DFT results

## Rh [R3̄m, No. 166]
PBEsol+DMFT results
electronic heat capacity coefficient: 4.527 mJ/(mol K²)
experimental value: Rh (fcc, Fm-3m): Sommerfeld coefficient 4.7 mJ/(mol K²)

## TaMo₃Se₆Te₂ [Cm, No. 8]
PBEsol+DMFT results
electronic heat capacity coefficient: 13.44 mJ/(mol K²)

## CrAl₁₂ [Im3̄, No. 204]
PBEsol+DMFT results
electronic heat capacity coefficient: 9.79 mJ/(mol K²)

## C54 TiSi₂, biaxially strained by -1.2% in the (001) plane
PBEsol+DMFT results
electronic heat capacity coefficient: 2.862 mJ/(mol K²)
experimental value: unstrained TiSi2 (face-centred orthorhombic, Fddd): Sommerfeld coefficient 3.36 mJ/(mol K²) (single crystal, low-temperature heat capacity)